First-principles data

compound & symmetry & functional & constant-pressure heat capacity at 300 K from a machine-learning potential [J/(mol K)] \\
\hline
tetragonal CaLaTc4Si4 & P4/mmm & a learned potential, quasi-harmonic to first order, at constant pressure, on a structure that the potential relaxed and DFT didn't & 224 \\
monoclinic K2Sr2PbO5 & C2/m & a learned potential, quasi-harmonic to first order, at constant pressure, on a structure that the potential relaxed and DFT didn't & 223 \\
tetragonal TbNi2As2 & P4/nmm & a learned potential, quasi-harmonic to first order, at constant pressure, on a structure that the potential relaxed and DFT didn't & 120.5 \\
hexagonal RbCuS & P6_3/mmc & PET-OMAD, quasi-harmonic to first order, at constant pressure (on a structure that the potential relaxed and DFT didn't) & 73.5 \\
orthorhombic MoAl3B8 & Fmmm & a learned potential, quasi-harmonic to first order, at constant pressure, on a structure that the potential relaxed and DFT didn't & 192 \\